Sc4GeTe3 [Cmmm] by r²SCAN -> total spin moment 0.00 μB/formula unit
Hg3Fe3MgO8 [C2/m, monoclinic] by PBE+U (remark: another spin order may be lower) -> total spin moment 4.8 μB/formula unit
Al6NiCo3 [Amm2, orthorhombic] by PBEsol (remark: another spin order may be lower) -> total spin moment 1.06 μB/formula unit
CrCaO2 [P4/mmm, tetragonal] by LDA (VWN) (remark: not the ground state) -> total spin moment 2.76 μB/formula unit
Cr3TbCa2Te4 [P4mm, tetragonal] by r²SCAN (remark: 4f moments left out; the magnetic order is undecided) -> total spin moment 4.97 μB/formula unit
TiBrCl [P4/nmm, tetragonal] by TPSS (remark: another spin order may be lower) -> total spin moment 2.00 μB/formula unit
V2Sc2K3F13 [I4/mmm, tetragonal] by r2SCAN+U -> total spin moment 0.00 μB/formula unit
IrO5P [C2/c, monoclinic] by r²SCAN -> total spin moment 1.13 μB/formula unit
Cd4MgO5 [I-4, tetragonal] by r2SCAN+rVV10 -> total spin moment 0.00 μB/formula unit
TiLiTe2 [P-3m1, trigonal] by r²SCAN -> total spin moment 1.0 μB/formula unit
cesium metatantalate [R-3, rhombohedral] by rev-vdW-DF2 -> total spin moment 0.00 μB/formula unit
CuMg2O3 [C2/c] by r²SCAN (remark: the magnetic order is undecided) -> total spin moment 0.00 μB/formula unit
fluorite-type magnesium difluoride [Fm-3m, cubic] by r2SCAN+rVV10 -> total spin moment 0.00 μB/formula unit
PrRu4P12 [Im-3] by PBE (remark: 4f moments left out) -> total spin moment 0.00 μB/formula unit
iron tetrapolyvanadate [C2/m, monoclinic] by r2SCAN+U -> total spin moment 0.00 μB/formula unit
Zr3AsTe3 [P63/m, hexagonal] by r²SCAN -> total spin moment 0.00 μB/formula unit